Calculated properties

Q: What does DFT-PBEsol give for MgGe$_2$ (No. 166)?
A: The conventional cell volume (hexagonal axes, Z = 3) is 185.5 Å³.

Task: estimate the DFT-r2SCAN result for CdMgO$_2$ (No. 122).
Answer: conventional cell volume 222.3 Å³ and number of formula units Z 4

Q: What does DFT-r2SCAN give for Mg2La3Cd (Amm2)?
A: The conventional cell volume (12 atoms) is 354.0 Å³.

Task: estimate the DFT-r2SCAN result for GaP (No. 166).
Answer: conventional cell volume (hexagonal axes) 244.3 Å³, number of atoms in the cell 12 and volume per atom 20.36 Å³

Q: What does LAK give for β-MoB?
A: The conventional cell volume (Z = 4) is 84.58 Å³.

Task: estimate the DFT-r2SCAN result for RbBa2AgHg2Se2S2F2 (C2/m).
Answer: conventional cell volume (Z = 4) 1210 Å³

Task: estimate the DFT-r2SCAN result for NbMoCr$_4$ (No. 216).
Answer: conventional cell volume 318.3 Å³ and number of atoms in the cell 24

Task: estimate the r2SCAN+rVV10 result for Rb$_2$Tl$_2$PbBr$_6$ (No. 12).
Answer: conventional cell volume (Z = 2) 853.6 Å³

Task: estimate the DFT-r2SCAN result for Y$_2$NbRh$_5$Zn$_2$ (No. 127).
Answer: conventional cell volume (Z = 2) 333.8 Å³

Q: What does DFT (LDA) give for Heusler ScAu$_2$Al?
A: The conventional cell volume (Z = 4) is 267.5 Å³ and the volume per atom is 16.72 Å³.

Q: What does RPBE give for SnC (No. 186)?
A: The conventional cell volume (Z = 4) is 136.8 Å³.

Q: What does r2SCAN+SOC give for ZrTiAs (No. 139)?
A: The conventional cell volume is 212.3 Å³, the number of formula units Z is 4 and the volume per atom is 17.69 Å³.

Q: What does DFT-r2SCAN give for Hf10Rh4Zn (I4/mmm)?
A: The conventional cell volume is 562.8 Å³ and the number of atoms in the cell is 30.

Q: What does DFT-r2SCAN give for CrPdNi4 (F-43m) (remark: not the ground state)?
A: The conventional cell volume (Z = 4) is 289.9 Å³.

Q: What does DFT-r2SCAN give for HfZn$_2$Ga$_5$ (No. 12)?
A: The conventional cell volume is 267.5 Å³ and the number of formula units Z is 2.

Q: What does r2SCAN+rVV10 give for thortveitite-type Mn$_2$As$_2$O$_7$ (remark: not the ground state)?
A: The conventional cell volume is 274.6 Å³ and the number of atoms in the cell is 22.

Task: estimate the MACE-MPA-0 (machine-learned potential) result for Cs2YbBrCl3 (C2/m).
Answer: conventional cell volume 545.8 Å³ and number of formula units Z 2

Task: estimate the r2SCAN+rVV10 result for BaSrRu$_2$Si$_2$ (No. 99).
Answer: conventional cell volume 160.8 Å³ and number of formula units Z 1

Task: estimate the DFT-HSE06 result for TlCaF$_3$ (No. 161).
Answer: conventional cell volume (hexagonal axes) 539.7 Å³ and number of formula units Z 6

Task: estimate the PET-MAD-S 1.6+D3(BJ) (machine-learned potential) result for MgZn$_2$F$_6$ (No. 162).
Answer: conventional cell volume 98.82 Å³ and number of formula units Z 1

Task: estimate the DFT-HSE06 result for BeSeO (No. 198).
Answer: conventional cell volume (12 atoms) 136.1 Å³

Task: estimate the DFT (LDA) result for ordered Ta$_{0.5}$Nb$_{0.5}$ (No. 65).
Answer: conventional cell volume (4 atoms) 68.54 Å³

Task: estimate the PET-OMAD-S+D3(BJ) (machine-learned potential) result for HfS2Br2 (C2/m).
Answer: conventional cell volume 472.6 Å³ and number of atoms in the cell 20

Task: estimate the PET-OMat-S (machine-learned potential) result for Ni$_8$Zn$_3$Hg$_3$Ge$_2$ (No. 38).
Answer: conventional cell volume 439.0 Å³ and number of formula units Z 2